Simulation summary

Cu2B2Te3S [C2]
functional: HSE
cell volume (16 atoms): 313.3 Å³
volume per atom: 19.58 Å³

transjordanite (Ni2P)
functional: MACE-MPA-0 (a learned potential that was trained on PBE), at its own relaxed structure and not DFT's
cell volume: 99.90 Å³
number of atoms in the cell: 9

Sc2NbGaC [P4/mmm]
functional: LDA
cell volume: 80.02 Å³
number of atoms in the cell: 5

Lu2S2Te [P-3m1]
functional: GGA-PBEsol
cell volume (Z = 1): 121.8 Å³
volume per atom: 24.37 Å³

3C-SiC
functional: GGA-PBE
cell volume: 83.84 Å³
number of atoms in the cell: 8

SrCaAu2Ga2 [P-3m1]
functional: GGA-PBEsol
cell volume: 134.7 Å³
number of formula units Z: 1
volume per atom: 22.45 Å³

RbNbB2O6 [Pc]
functional: r²SCAN
cell volume: 555.6 Å³
number of formula units Z: 4

Cs2CdH4 [I4/mmm]
functional: r²SCAN
cell volume (Z = 2): 286.5 Å³